Computed values

- tetragonal Mo4SiB (P4/mcc): DFT (r2SCAN) resistivity times mean free path along worst axis 13.8 ×10⁻¹⁶ Ω m²
- orthorhombic Sn2Ga2Ca3 (Immm): DFT (r2SCAN) interband ε2 (3 eV) 14, interband ε2 (5 eV) 6.3
- tetragonal Rh5Zr3Si2 (P4/mbm): DFT (r2SCAN) nearest neighbours (Rh–Si) 2.43 Å, nearest neighbours (Zr–Si) 2.69 Å, nearest neighbours (Zr–Rh) 2.77 Å
- rhombohedral Gd2SrK7B15O30 (R32): DFT (r2SCAN) mean Bader basin volume (K) 21.0 Å³, mean Bader basin volume (Sr) 18.9 Å³, mean Bader basin volume (Gd) 15.0 Å³, mean Bader basin volume (B) 1.6 Å³, mean Bader basin volume (O) 17.5 Å³
- hexagonal Fe2ScGe (10-13) surface (P63/mmc): DFT (PBEsol) (remark: perhaps lowered by a distortion) surface energy 1.58 J/m2
- Fe2CoPt3 (P2/m), (001) surface, 13.0 Å film: HISS calculated band gap 0.00 eV
- orthorhombic Ta6EuO16 (Amm2): DFT (r2SCAN) states at the Fermi level per eV per atom of its element (Eu 5d) 0.008, states at the Fermi level per eV per atom of its element (Eu 4f) 3.93, states at the Fermi level per eV per atom of its element (Ta 5d) 0.049, states at the Fermi level per eV per atom of its element (O 2p) 0.003
- trigonal ScGdCCl2 (P3m1): r2SCAN+rVV10 electron effective mass 0.53 m_e
- monoclinic TaAg3F8 (C2/c): r2SCAN shifted to the HSE06 gap refractive index at 589 nm (along b) 1.69, refractive index at 589 nm (at 56° from c) 1.70, refractive index at 589 nm (at 29° from a) 1.71
- BiAs7S12 (Pm), -1.6% biaxial strain in the (010) plane: rVV10 energy relative to the unstrained cell 1.794 meV/atom, mean in-plane stress, positive in tension -0.811 GPa
- monoclinic Y3Ca3P3TeS2 (Cm): hybrid DFT (HSE06) bulk modulus 65 GPa
- monoclinic NaAsSe3 (C2/m): HLE17 calculated band gap 1.15 eV
- amorphous Sn67Zn33 oxide: DFT (r2SCAN) (remark: a learned potential made the glass) static dielectric constant 14.199
- tetragonal RuMnV4 (P4/mmm): DFT (r2SCAN) quadrupole coupling size (Ru) 32.9 MHz, highest NQR line (Ru) 9.88 MHz
- rhombohedral SnK6Br8 (R-3): r2SCAN+rVV10 shifted to the HSE06 gap refractive index at 589 nm (across c) 1.84, refractive index at 589 nm (along c) 1.83
- monoclinic VSrI4 (P2/m): PBEsol+DMFT largest lasting moment of a d shell in the paramagnet 3.019 μB, largest instantaneous moment of a d shell 3.098 μB
- tetragonal Zn2CdMg2S5 (I-4m2): r2SCAN+rVV10 lattice thermal conductivity along a at 300 K by the Boltzmann equation in r2SCAN 10.67 W/(m K), lattice thermal conductivity along b at 300 K by the Boltzmann equation in r2SCAN 10.67 W/(m K), lattice thermal conductivity along c at 300 K by the Boltzmann equation in r2SCAN 6.20 W/(m K), free path beyond which half of the heat is carried at 300 K by the Boltzmann equation in r2SCAN 77.6 nm, mean lattice thermal conductivity with one isotope of each element at 300 K by the Boltzmann equation in r2SCAN 9.49 W/(m K), share of the heat-carrying phonons' scattering that is by four-phonon collisions at 300 K by the Boltzmann equation in r2SCAN 13.0 %
- hexagonal Hg2Ho (P6/mmm): DFT (r2SCAN) (remark: 4f levels left out) calculated band gap with spin-orbit coupling 0.00 eV
- orthorhombic Zn2Cd2S3Se (Cmm2), uniaxial strain ε = +3.6% along [010]: r2SCAN+D3(BJ) mean electronic relative permittivity 5.771, long-wavelength refractive index (mean over directions) 2.402
- HfZn/HfO2 gate stack: r2SCAN with HSE06 band edges (remark: a learned potential made the glass; doubtful) hole barrier 4.303 eV
- trigonal IrSnCaO6 (P-31c), at T = 300 K: DFT (r2SCAN) cubic forces at classical thermal displacements percent of harmonic 15, four phonon percent of heat carrying phonons scattering 4, tunnelling percent of conductivity 3
- orthorhombic GaZn6Rh5 (Immm): DFT (r2SCAN) electrons per atom (filled shells, Rh 4d) 8.8, band centre from the Fermi level (filled shells, Rh 4d) -2.28 eV, electrons per atom (filled shells, Zn 3d) 10, band centre from the Fermi level (filled shells, Zn 3d) -7.16 eV, electrons per atom (filled shells, Ga 4s) 1.4, band centre from the Fermi level (filled shells, Ga 4s) -7.32 eV
- cubic BaSiF6 (Fm-3m), (001) plane strained biaxially by +4.5%: DFT (r2SCAN) lowest optical phonon at the zone centre (negative if imaginary) 42.18 cm⁻¹, mean electronic relative permittivity 1.699, long-wavelength refractive index (mean over directions) 1.304, birefringence (extraordinary less ordinary index) 0.010
- monoclinic RhNi2Cu3O6 (C2/m): r2SCAN+U volume 11.1 Å³/atom